Compound, Symmetry, Theory, Remark, Result
Pd2AuCu3, P4/mmm, r2SCAN+SOC, -, volume of the unit cell (Z = 1) 81.47 Å³
Mg4RhAg, P4/mmm, HSE, -, volume of the unit cell (6 atoms) 108.9 Å³
Al2Ga3P3Se3, Pm, MACE-MPA-0 (machine-learned potential), -, volume of the unit cell 253.2 Å³; number of formula units Z 1
Cd5ZnSeS3Te2, Cm, HSE, -, volume of the unit cell 675.0 Å³; number of atoms in the cell 24
VSbO4 (vanadium antimonate), Cmmm, r²SCAN, -, volume of the unit cell (Z = 2) 132.0 Å³
Sr2ZrTaO6, P4/mmm, SevenNet-0 (machine-learned potential), -, volume of the unit cell (10 atoms) 141.4 Å³
Pb2TiNbSe6, P-3m1, PET-OMAD-S (machine-learned potential), -, volume of the unit cell (Z = 1) 240.1 Å³; volume per atom 24.01 Å³
Li3NbO4 (lithium orthoniobate), I-42m, HSE, -, volume of the unit cell (Z = 2) 182.0 Å³
YPd3Al2, P6/mmm, r²SCAN, -, volume of the unit cell 104.5 Å³; number of atoms in the cell 6
Mo6RuCo, Pm-3, HISS, doubtful, volume of the unit cell (8 atoms) 117.7 Å³
BaFe2As4, Fddd, GGA-PBE, -, volume of the unit cell 1208 Å³; number of atoms in the cell 56; volume per atom 21.58 Å³
Sr3SnS4, Pmmm, r2SCAN+rVV10, -, volume of the unit cell (Z = 1) 212.9 Å³
ScNbP, Pnma, r²SCAN, -, volume of the unit cell 205.2 Å³; number of formula units Z 4
Cr2Ti6N8Te, Cmmm, r²SCAN, -, volume of the unit cell (Z = 2) 411.4 Å³
B3AsS6, Pa-3, r²SCAN, -, volume of the unit cell (80 atoms) 2022 Å³; volume per atom 25.28 Å³
Pb2HgSn2Te5, P4mm, PET-MAD-S 1.6 (machine-learned potential), -, volume of the unit cell (10 atoms) 321.8 Å³
MgCo8Al7, Pm-3m, r²SCAN, -, volume of the unit cell 183.0 Å³; number of formula units Z 1; volume per atom 11.44 Å³
YHOSe, P21/m, WC, -, volume of the unit cell 130.2 Å³; number of atoms in the cell 8; volume per atom 16.27 Å³
TaNbSb2, C2/m, r2SCAN+rVV10, -, volume of the unit cell 1019 Å³; number of formula units Z 12
Cu4BS3, R-3, HSE, -, volume of the unit cell (hexagonal axes) 759.4 Å³; number of formula units Z 6
Pd2Pb3, P-3m1, PET-MAD-S 1.6 (machine-learned potential), -, volume of the unit cell (5 atoms) 120.1 Å³; volume per atom 24.02 Å³
Y3Ag2Si4, C2/m, r²SCAN, -, volume of the unit cell (Z = 2) 363.1 Å³; volume per atom 20.17 Å³
Na2HgSnS4, I-4, HSE, -, volume of the unit cell 434.7 Å³; number of formula units Z 2
Hg6S5Se, P31m, r²SCAN, -, volume of the unit cell 321.0 Å³; number of formula units Z 1